r²SCAN gives SrPd2SnAs (P4/nmm) a N(E_F) of 0.47 per eV per atom.
r²SCAN+rVV10 predicts that BaLaPt2Sb2 (P-3m1) has a N(E_F) of 0.26 per eV per atom.
r²SCAN gives V2TiB (Cmcm, No. 63) a N(E_F) of 0.84 per eV per atom.
r²SCAN predicts that AlScY (P-62m, No. 189) has a N(E_F) of 0.75 per eV per atom.
r²SCAN gives Al3ZnMg2 (Cm, No. 8) a N(E_F) of 0.22 per eV per atom.
r²SCAN gives NbTi4C4 (I4/m, No. 87) a N(E_F) of 0.42 per eV per atom.
r²SCAN predicts that Au7Sr3Ge4 (Imm2, No. 44) has a N(E_F) of 0.28 per eV per atom.
r²SCAN+U gives VO2Te (C2/m, No. 12) a N(E_F) of 0.31 per eV per atom.